4H-carborundum
functional: r2SCAN for the defects, against the other code's G0W0 band edges
p-type doping limit above the G0W0 VBM: -0.32 eV
n-type dopability limit EC − EF (EC from one-shot GW): -1.29 eV